Calculations on ZnBaGe (I41md, #109) with r²SCAN yield a cell volume V (Z = 4) of 327.4 Å³. With r²SCAN, we obtain for IrCu3Ac4O12 (P-1, #2) a volume of the conventional unit cell of 253.4 Å³ and a number of atoms in the cell of 20. Calculations on Cd3S2Te (I-4m2) with r²SCAN yield a unit cell volume of 341.4 Å³ and a number of formula units Z of 2. With r²SCAN, we obtain for ScInSi2O7 (Imma) a conventional cell volume (Z = 4) of 412.2 Å³ and a volume per atom of 9.368 Å³.